DFT results

CaAgTeBr [R-3m] / PET-MAD-S 1.6+D3(BJ) (machine-learned potential) / unit cell volume (hexagonal axes, Z = 6) 694.1 Å³
BaO [P63/mmc] / HSE06 / unit cell volume 98.72 Å³ / number of atoms in the cell 4
tetragonal BiOBr / r2SCANh / unit cell volume (6 atoms) 130.7 Å³ / volume per atom 21.79 Å³
LaRhBi2 [P4/nmm] / r2SCAN+rVV10 / unit cell volume (8 atoms) 212.0 Å³
ordered TaNSe0.5S0.5 [P4mm] / r2SCAN / unit cell volume 80.24 Å³ / number of atoms in the cell 6
Nb4CrN5 [I4/m] / MACE-MPA-0 (machine-learned potential) / unit cell volume 213.3 Å³ / number of formula units Z 2
Sr2PbHfO6 [Fm-3m] / optB88-vdW / unit cell volume 596.5 Å³ / number of atoms in the cell 40
Cs4TlI5 [I4] / PET-OMat-S (machine-learned potential) / unit cell volume 1157 Å³ / number of formula units Z 2 / volume per atom 57.86 Å³
Be13C5N2 [I-4m2] / PBE / unit cell volume (40 atoms) 272.8 Å³ / volume per atom 6.820 Å³
MnBi2O6 [P-31m] / PBEsol (remark: not the ground state) / unit cell volume (9 atoms) 111.8 Å³
SiGeO4 [P1] / MACE-MPA-0 (machine-learned potential) / unit cell volume 252.1 Å³ / number of formula units Z 3
ordered Cd0.2Zn0.8S0.4Se0.6 [R3m] / r2SCAN / unit cell volume (hexagonal axes, 30 atoms) 677.5 Å³ / volume per atom 22.58 Å³